DFT results

[r2SCAN] LiTaO3 in P-1: modulus of rigidity (G) = 37.0 GPa, tensile modulus = 95.9 GPa, Poisson's ratio (μ) = 0.30, density = 6.39 g/cm^3, bulk modulus B = 67.5 GPa, A^U = 3.6 [experimental value: LiTaO3 (R3c): Young's modulus = 200 GPa (approximate value); LiTaO3 (trigonal, R3c): shear modulus = 92.02 GPa (298 K, Hill average of measured adiabatic single-crystal elastic constants), Poisson's ratio = 0.207 (298 K, Hill average of single-crystal elastic constants), density = 7.45 g/cm³ (single crystal, 298 K), bulk modulus = 126.36 GPa (298 K, adiabatic, Hill average of single-crystal elastic constants)]
[optB88-vdW] AsCl5 in P21/c, keeping the SbCl5 lattice: theoretical direct band gap = 1.138 eV
[r2SCAN] ScTiRhPt in F-43m: ⟨q_Bader⟩(Sc) = 1.63 e, ⟨q_Bader⟩(Ti) = 1.50 e, ⟨q_Bader⟩(Rh) = -1.31 e, ⟨q_Bader⟩(Pt) = -1.82 e
[r²SCAN+rVV10] BaCd3Br8 in R-3m: mn* parallel to the (001) plane = 0.33 m₀, electron mass parallel to the c-axis = 0.36 m₀
[r²SCAN+rVV10] C11H8Cl4N3ORe in P-1: conduction-band effective mass = 6.30 m₀
[r2SCAN] LaY2Sn in Cmcm: N_5d(EF) of La in states/(eV·La atom) = 0.71, N_4f(EF) of La in states/(eV·La atom) = 0.071, N_4d(EF) of Y in states/(eV·Y atom) = 0.94, N_5s(EF) of Sn in states/(eV·Sn atom) = 0.015, N_5p(EF) of Sn in states/(eV·Sn atom) = 0.22
[r2SCAN] CaHfSiO5 in C2/c (remark: has imaginary modes; without LO-TO splitting): highest optical phonon frequency at Γ = 981 cm^-1
[r2SCAN] Sc2Pd2In in Immm: volume = 19.3 Å³ per atom